{"compound": "Ga6Se5S", "space_group": "P3m1", "method": "rev-vdW-DF2", "volume of the conventional unit cell [Å³]": 292.4, "number of atoms in the cell": 12, "volume per atom [Å³]": 24.36}
{"compound": "Ca3Nb2O8", "space_group": "R-3m", "method": "DFT (PBEsol)", "volume of the conventional unit cell (hexagonal axes, Z = 3) [Å³]": 555.0}
{"compound": "BiGeTe3", "space_group": "R3m", "method": "r²SCAN+rVV10", "volume of the conventional unit cell (hexagonal axes) [Å³]": 462.1, "number of atoms in the cell": 15}
{"compound": "LuN2", "space_group": "Fm-3m", "method": "hybrid DFT (HSE06)", "volume of the conventional unit cell (12 atoms) [Å³]": 154.4, "volume per atom [Å³]": 12.87}
{"compound": "Ba2WCrO6", "space_group": "I4/mmm", "method": "PBE+U", "volume of the conventional unit cell [Å³]": 285.6, "number of atoms in the cell": 20, "volume per atom [Å³]": 14.28}
{"compound": "TlIrCl6", "space_group": "F-43m", "method": "DFT (r2SCAN)", "volume of the conventional unit cell (Z = 4) [Å³]": 906.6, "volume per atom [Å³]": 28.33}
{"compound": "CaO (calcium oxide)", "method": "rev-vdW-DF2", "volume of the conventional unit cell (8 atoms) [Å³]": 110.7}
{"compound": "CuAu-ordered InGaSb2", "method": "DFT-LDA", "volume of the conventional unit cell [Å³]": 121.4, "number of formula units Z": 1, "volume per atom [Å³]": 30.34}
{"compound": "Hf3CN2", "space_group": "Fmmm", "method": "DFT (PBE)", "volume of the conventional unit cell [Å³]": 288.3, "number of formula units Z": 4, "volume per atom [Å³]": 12.01}
{"compound": "Rb6TcF12", "space_group": "P-1", "method": "DFT (r2SCAN)", "volume of the conventional unit cell [Å³]": 462.3, "number of formula units Z": 1}
{"compound": "Ba2Ce3S8", "space_group": "C2/m", "method": "r²SCAN+rVV10", "volume of the conventional unit cell [Å³]": 805.5, "number of atoms in the cell": 26}
{"compound": "NaLaSe2", "space_group": "P-3m1", "method": "DFT (PBEsol)", "volume of the conventional unit cell (4 atoms) [Å³]": 114.1}
{"compound": "Li2SbNbO6", "space_group": "R-3", "method": "DFT (PBEsol)", "volume of the conventional unit cell (hexagonal axes) [Å³]": 315.1, "number of formula units Z": 3, "volume per atom [Å³]": 10.50}
{"compound": "GaSiBO5", "space_group": "P2_1/c", "method": "r²SCAN+rVV10", "volume of the conventional unit cell (Z = 4) [Å³]": 365.8}
{"compound": "KNO2 (potassium nitrite)", "space_group": "Cm", "method": "revPBE+D3(BJ)", "volume of the conventional unit cell (8 atoms) [Å³]": 156.2}
{"compound": "CaTlN", "space_group": "P4/nmm", "method": "MS-B86bl", "volume of the conventional unit cell [Å³]": 117.8, "number of formula units Z": 2}
{"compound": "ZrCu2Zn9", "space_group": "I4_1/amd", "method": "DFT (r2SCAN)", "volume of the conventional unit cell (48 atoms) [Å³]": 679.2}
{"compound": "LiCdP", "space_group": "P-3m1", "method": "DFT (r2SCAN)", "volume of the conventional unit cell (6 atoms) [Å³]": 112.9}
{"compound": "La2Bi2O4SeS", "space_group": "Pm", "method": "DFT (r2SCAN)", "volume of the conventional unit cell [Å³]": 207.8, "number of atoms in the cell": 10}
{"compound": "Pb5Sn2Se7", "space_group": "Immm", "method": "PET-MAD-S 1.6 (machine-learned potential)", "volume of the conventional unit cell [Å³]": 812.5, "number of formula units Z": 2}
{"compound": "Be3SO2", "space_group": "Cmc21", "method": "r²SCANh", "volume of the conventional unit cell [Å³]": 215.2, "number of atoms in the cell": 24}
{"compound": "RbK2TcO4", "space_group": "I-42m", "method": "DFT (r2SCAN)", "volume of the conventional unit cell (16 atoms) [Å³]": 307.0}
{"compound": "SeS2", "space_group": "C2", "method": "PBE+D4", "volume of the conventional unit cell (6 atoms) [Å³]": 138.7}
{"compound": "Pb3Mg3SSe5", "space_group": "P3m1", "method": "PET-OMat-S (machine-learned potential)", "volume of the conventional unit cell (12 atoms) [Å³]": 297.6, "volume per atom [Å³]": 24.80}
{"compound": "Ta3Nb4C7", "space_group": "P6_3/m", "method": "DFT (r2SCAN)", "volume of the conventional unit cell [Å³]": 625.0, "number of atoms in the cell": 56}
{"compound": "CaFePtSi2", "space_group": "I-4m2", "method": "hybrid DFT (HSE06)", "volume of the conventional unit cell (10 atoms) [Å³]": 159.9}
{"compound": "WNbAlN3", "space_group": "P-6", "method": "DFT (PBE)", "volume of the conventional unit cell (6 atoms) [Å³]": 65.18}
{"compound": "TiCo6Ge6", "space_group": "P6/mmm", "method": "DFT (PBEsol)", "volume of the conventional unit cell [Å³]": 162.0, "number of atoms in the cell": 13}
{"compound": "V3Zn6AlGa2", "space_group": "C2/m", "method": "r²SCAN+SOC", "volume of the conventional unit cell [Å³]": 328.8, "number of atoms in the cell": 24}
{"compound": "Ca2MgHgAs4", "space_group": "I-4m2", "method": "PET-MAD-S 1.6 (machine-learned potential)", "volume of the conventional unit cell [Å³]": 363.4, "number of atoms in the cell": 16}
{"compound": "Ir2NbVO8", "space_group": "Pmmm", "method": "DFT (PBEsol)", "volume of the conventional unit cell [Å³]": 128.0, "number of formula units Z": 1, "volume per atom [Å³]": 10.67}
{"compound": "C3S2", "space_group": "Cmce", "method": "r²SCAN+rVV10", "volume of the conventional unit cell (20 atoms) [Å³]": 408.8, "volume per atom [Å³]": 20.44}